## Ni2IrTe4 (nickel iridium telluride) (C2/m, No. 12)
r2SCAN results
energy above the convex hull: 84 meV atom⁻¹
cohesion energy: 3.82 eV atom⁻¹
DOS at the Fermi level: 0.52 per eV per atom
Sommerfeld parameter γ from the bare DOS at EF: 8.54 mJ/(mol K²)
crystallographic density Dx: 9.23 g cm⁻³
DFT+SOC formation energy: -0.164 eV atom⁻¹

## Er-Os-Ga compound Er2Os3Ga10 (P4/mbm, No. 127)
r2SCAN results
remark: 4f levels left out
energy above the convex hull: 0.0 meV atom⁻¹
DOS at the Fermi level: 0.19 per eV per atom
Sommerfeld parameter γ from the bare DOS at EF: 6.8 mJ/(mol K²)
crystallographic density Dx: 10.8 g cm⁻³
DFT+SOC formation energy: -0.489 eV atom⁻¹

## Ni-Pt-Cu compound NiPt6Cu2 (Fmmm, No. 69)
r2SCAN results
energy above the convex hull: 34 meV atom⁻¹
cohesion energy: 5.28 eV atom⁻¹
DOS at the Fermi level: 0.86 per eV per atom
Sommerfeld parameter γ from the bare DOS at EF: 18.18 mJ/(mol K²)
crystallographic density Dx: 17.87 g cm⁻³
DFT+SOC formation energy: -0.104 eV atom⁻¹

## Hf-Mn-Al compound Hf2Mn3Al (P6_3/mmc, No. 194)
r2SCAN results
energy above the convex hull: 2 meV atom⁻¹
cohesion energy: 4.62 eV atom⁻¹
DOS at the Fermi level: 0.65 per eV per atom
Sommerfeld parameter γ from the bare DOS at EF: 9.18 mJ/(mol K²)
crystallographic density Dx: 9.34 g cm⁻³
DFT+SOC formation energy: -0.293 eV atom⁻¹

## Fe-Pt-Ga compound Fe2Pt8Ga (C2/m, No. 12)
r2SCAN results
energy above the convex hull: 70 meV atom⁻¹
cohesion energy: 5.54 eV atom⁻¹
DOS at the Fermi level: 0.65 per eV per atom
Sommerfeld parameter γ from the bare DOS at EF: 16.7 mJ/(mol K²)
crystallographic density Dx: 17.78 g cm⁻³
DFT+SOC formation energy: -0.282 eV atom⁻¹

## Y4SiTe3 (P2/c, No. 13)
r2SCAN+rVV10 results
energy above the convex hull: 1 meV atom⁻¹
cohesion energy: 5.21 eV atom⁻¹
DOS at the Fermi level: 0.36 per eV per atom
Sommerfeld parameter γ from the bare DOS at EF: 6.80 mJ/(mol K²)
crystallographic density Dx: 5.64 g cm⁻³
DFT+SOC formation energy: -1.491 eV atom⁻¹

## La-Ir-Al compound La2IrAl8 (P4/mmm, No. 123)
r2SCAN results
energy above the convex hull: 115 meV atom⁻¹
cohesion energy: 4.48 eV atom⁻¹
DOS at the Fermi level: 0.30 per eV per atom
Sommerfeld parameter γ from the bare DOS at EF: 7.7 mJ/(mol K²)
crystallographic density Dx: 5.11 g cm⁻³
DFT+SOC formation energy: -0.500 eV atom⁻¹

## Ba-Ni-Ag compound Ba6NiAg3 (P2_1/c, No. 14)
r2SCAN results
energy above the convex hull: 65 meV atom⁻¹
cohesion energy: 2.65 eV atom⁻¹
DOS at the Fermi level: 0.69 per eV per atom
Sommerfeld parameter γ from the bare DOS at EF: 16.3 mJ/(mol K²)
crystallographic density Dx: 4.79 g cm⁻³

## Hf2Co17 (R-3m)
r2SCAN results
energy above the convex hull: 39 meV atom⁻¹
cohesion energy: 4.97 eV atom⁻¹
DOS at the Fermi level: 0.70 per eV per atom
Sommerfeld parameter γ from the bare DOS at EF: 31.3 mJ/(mol K²)
crystallographic density Dx: 9.94 g cm⁻³
DFT+SOC formation energy: -0.068 eV atom⁻¹

## Sr-Mg-Au compound Sr2MgAu2 (Immm, No. 71)
r2SCAN results
energy above the convex hull: 38 meV atom⁻¹
cohesion energy: 3.10 eV atom⁻¹
DOS at the Fermi level: 0.45 per eV per atom
Sommerfeld parameter γ from the bare DOS at EF: 5.30 mJ/(mol K²)
crystallographic density Dx: 7.09 g cm⁻³
DFT+SOC formation energy: -0.672 eV atom⁻¹

## HfZrTiAl (I-4m2)
r2SCAN results
energy above the convex hull: 72 meV atom⁻¹
cohesion energy: 5.31 eV atom⁻¹
DOS at the Fermi level: 1.15 per eV per atom
Sommerfeld parameter γ from the bare DOS at EF: 10.84 mJ/(mol K²)
crystallographic density Dx: 7.35 g cm⁻³
DFT+SOC formation energy: -0.230 eV atom⁻¹

## La6Bi2As3Te (C2/m, No. 12)
r2SCAN+rVV10 results
energy above the convex hull: 12 meV atom⁻¹
cohesion energy: 5.19 eV atom⁻¹
DOS at the Fermi level: 0.23 per eV per atom
Sommerfeld parameter γ from the bare DOS at EF: 6.6 mJ/(mol K²)
crystallographic density Dx: 6.88 g cm⁻³
DFT+SOC formation energy: -1.677 eV atom⁻¹